First-principles data

compound  symmetry  functional  remark  result
trigonal Ag7Si2  P-3m1, trigonal  PET-OMat-S (machine-learned potential)  -  conventional cell volume (9 atoms) 155.4 Å³; volume per atom 17.26 Å³
monoclinic CaLuAlO4  C2/m, monoclinic  r2SCAN meta-GGA  -  conventional cell volume 307.4 Å³; number of formula units Z 4
tetragonal HfZrIn  P4/nmm, tetragonal  r2SCAN+SOC  -  conventional cell volume 138.6 Å³; number of atoms in the cell 6
monoclinic Ca2V3O8  C2/m, monoclinic  HSE06 hybrid DFT  -  conventional cell volume (26 atoms) 311.5 Å³
tetragonal YTiInAl  P4mm, tetragonal  MS-B86bl  not the ground state  conventional cell volume (4 atoms) 86.25 Å³; volume per atom 21.56 Å³
orthorhombic AlNbF8  Amm2, orthorhombic  HSE06+D3  doubtful: two programs disagree under rev-vdW-DF2  conventional cell volume (Z = 2) 280.8 Å³
Ca16Mg7ReBi16  P1  r2SCAN+rVV10  -  conventional cell volume 1234 Å³; number of formula units Z 1
orthorhombic Hg2AgSb  Amm2, orthorhombic  r2SCAN meta-GGA  doubtful  conventional cell volume 229.3 Å³; number of formula units Z 2